{"compound": "Chevrel-phase NdMo6Se8", "method": "r²SCAN", "states at the Fermi level per eV per atom of its element (Nd 5d)": 0.24, "states at the Fermi level per eV per atom of its element (Mo 4d)": 0.88, "states at the Fermi level per eV per atom of its element (Se 4p)": 0.29}
{"compound": "AgGaSe2", "space_group": "Pmn21", "method": "r2SCAN+rVV10", "states at the Fermi level per eV per atom of its element (Ag 4d)": 0.020, "states at the Fermi level per eV per atom of its element (Ga 4s)": 0.003, "states at the Fermi level per eV per atom of its element (Ga 4p)": 0.003, "states at the Fermi level per eV per atom of its element (Se 4p)": 0.033}
{"compound": "Ba4Se", "space_group": "Pm-3m", "method": "r2SCAN+rVV10", "states at the Fermi level per eV per atom of its element (Ba 5d)": 1.11, "states at the Fermi level per eV per atom of its element (Se 4p)": 0.067}
{"compound": "CsCl-type LuHg", "method": "r²SCAN", "states at the Fermi level per eV per atom of its element (Lu 5d)": 0.77, "states at the Fermi level per eV per atom of its element (Lu 4f)": 0.001, "states at the Fermi level per eV per atom of its element (Hg 5d)": 0.029}
{"compound": "NbFeCoAl", "space_group": "F-43m", "method": "r²SCAN", "states at the Fermi level per eV per atom of its element (Nb 4d)": 0.27, "states at the Fermi level per eV per atom of its element (Fe 3d)": 0.32, "states at the Fermi level per eV per atom of its element (Co 3d)": 0.32, "states at the Fermi level per eV per atom of its element (Al 3p)": 0.15}
{"compound": "AgAu5", "space_group": "Cmmm", "method": "r²SCAN", "states at the Fermi level per eV per atom of its element (Ag 4d)": 0.043, "states at the Fermi level per eV per atom of its element (Au 5d)": 0.081}
{"compound": "Pd9InSb2", "space_group": "P4/mmm", "method": "r²SCAN", "states at the Fermi level per eV per atom of its element (Pd 4d)": 0.24, "states at the Fermi level per eV per atom of its element (In 5s)": 0.027, "states at the Fermi level per eV per atom of its element (In 5p)": 0.15, "states at the Fermi level per eV per atom of its element (Sb 5s)": 0.029, "states at the Fermi level per eV per atom of its element (Sb 5p)": 0.50}
{"compound": "La3RhIn", "space_group": "C2/m", "method": "r²SCAN", "states at the Fermi level per eV per atom of its element (La 5d)": 0.91, "states at the Fermi level per eV per atom of its element (La 4f)": 0.095, "states at the Fermi level per eV per atom of its element (Rh 4d)": 0.18, "states at the Fermi level per eV per atom of its element (In 5s)": 0.047, "states at the Fermi level per eV per atom of its element (In 5p)": 0.60}